With r²SCAN+rVV10, we obtain for Si6C8N3F15 in No. 143 a bulk modulus of 55 GPa.
With r2SCAN, we obtain for Rh2MnGa in No. 225 a bulk modulus of 199 GPa.
Calculations on pseudobrookite ferric titanate with r²SCAN+U yield a bulk modulus of 189 GPa.
Calculations on rutile-type iridium oxide (P = 9 GPa) with PBEsol yield a bulk modulus of 343 GPa.
Calculations on Hf2TaC2N in No. 156 with r2SCAN yield a bulk modulus of 277 GPa.
Calculations on Y2TlN in No. 194 with r2SCAN yield a bulk modulus of 91 GPa.
With LDA, we obtain for Al3PAs2 in No. 119 a bulk modulus of 80 GPa.
With r2SCAN, we obtain for GdZrN2 in R-3m a bulk modulus of 210 GPa.
Calculations on Be3B2O6 in No. 136 with MACE-MPA-0 (machine-learned potential) yield a bulk modulus of 194 GPa.
Calculations on HfGeO4 in I41/a with r2SCAN yield a bulk modulus of 238 GPa. When it is measured, the bulk modulus is 242 GPa.
With PBEsol, we obtain for L10 PdZn in P4/mmm a bulk modulus of 168 GPa.
Calculations on TiV3O8 in P2/m with MACE-MPA-0 (machine-learned potential) yield a bulk modulus of 207 GPa.